Calculated properties

Q: What does r²SCAN give for BaAg6Al4 (P-6m2)?
A: The electrons per atom (filled shells, Ba 5p) is 6.0, the band centre from the Fermi level (filled shells, Ba 5p) is -13.30 eV, the electrons per atom (filled shells, Ag 4d) is 9.8, the band centre from the Fermi level (filled shells, Ag 4d) is -5.31 eV, the electrons per atom (filled shells, Al 3p) is 2.6 and the band centre from the Fermi level (filled shells, Al 3p) is -2.98 eV.

Q: What does r²SCAN give for MgTaPd14 (P4/mmm)?
A: The electrons per atom (filled shells, Ta 5d) is 3.5, the band centre from the Fermi level (filled shells, Ta 5d) is -3.50 eV, the electrons per atom (filled shells, Pd 4d) is 9.3 and the band centre from the Fermi level (filled shells, Pd 4d) is -2.69 eV.

Q: What does r²SCAN give for Sc3Al (Pm-3m)?
A: The electrons per atom (filled shells, Sc 3d) is 1.9, the band centre from the Fermi level (filled shells, Sc 3d) is -1.09 eV, the electrons per atom (filled shells, Al 3p) is 2.8 and the band centre from the Fermi level (filled shells, Al 3p) is -1.84 eV.

Q: What does r²SCAN+rVV10 give for BaAg2SnTe4 (I222)?
A: The electrons per atom (filled shells, Ag 4d) is 9.9, the band centre from the Fermi level (filled shells, Ag 4d) is -4.50 eV, the electrons per atom (filled shells, Ba 5p) is 6.0, the band centre from the Fermi level (filled shells, Ba 5p) is -14.15 eV, the electrons per atom (filled shells, Sn 5s) is 1.4 and the band centre from the Fermi level (filled shells, Sn 5s) is -8.81 eV.

Q: What does r²SCAN give for Cu2GaAlSe4 (I-4)?
A: The electrons per atom (filled shells, Cu 3d) is 9.8, the band centre from the valence band top (filled shells, Cu 3d) is -1.72 eV, the electrons per atom (filled shells, Ga 4s) is 1.1, the band centre from the valence band top (filled shells, Ga 4s) is -7.90 eV, the electrons per atom (filled shells, Ga 4p) is 1.7 and the electrons per atom (filled shells, Al 3p) is 1.6.

Task: estimate the r²SCAN result for Sr12Au6N (R-3).
Answer: electrons per atom (filled shells, Au 5d) 9.9, band centre from the Fermi level (filled shells, Au 5d) -4.85 eV, electrons per atom (filled shells, N 2p) 4.9 and band centre from the Fermi level (filled shells, N 2p) -2.32 eV

Q: What does r²SCAN give for Ru2ZrAl (P4/mmm)?
A: The electrons per atom (filled shells, Ru 4d) is 7.5, the band centre from the Fermi level (filled shells, Ru 4d) is -2.09 eV, the electrons per atom (filled shells, Zr 4d) is 2.9, the band centre from the Fermi level (filled shells, Zr 4d) is -2.53 eV, the electrons per atom (filled shells, Al 3p) is 2.0 and the band centre from the Fermi level (filled shells, Al 3p) is -3.34 eV.

Task: estimate the r²SCAN result for WRuRhPt (Pmmm).
Answer: electrons per atom (filled shells, Pt 5d) 8.8 and band centre from the Fermi level (filled shells, Pt 5d) -4.73 eV